First-principles data

Formula & Space group & Method & Remark & Result \\
\hline
CdFeCl$_{14}$ & P1 & r2SCAN+rVV10 & - & cell volume V (16 atoms) 452.2 Å³ \\
LuGaF6 & R-3 & HSE06 & - & cell volume V (hexagonal axes) 387.3 Å³; number of formula units Z 3 \\
Sr$_{2}$LaTaO$_{6}$ & R$\bar{3}$ & HSE06 & - & cell volume V (hexagonal axes, Z = 3) 455.7 Å³ \\
beta-titanium & - & r2SCAN & - & cell volume V (2 atoms) 34.39 Å³ \\
TiMo$_{3}$ & Immm & PBEsol & - & cell volume V (Z = 2) 122.1 Å³ \\
Ca$_{3}$NdMn$_{4}$O$_{12}$ & Pm & PBE+U & - & cell volume V 223.6 Å³; number of formula units Z 1 \\
Li$_{2}$ZrN$_{2}$ (lithium zirconium nitride) & P$\bar{3}$m1 & r2SCAN & - & cell volume V 50.65 Å³; number of atoms in the cell 5 \\
Cd$_{2}$MnO$_{3}$ & P6$_{3}$mc & r2SCAN & not the ground state & cell volume V (12 atoms) 182.6 Å³ \\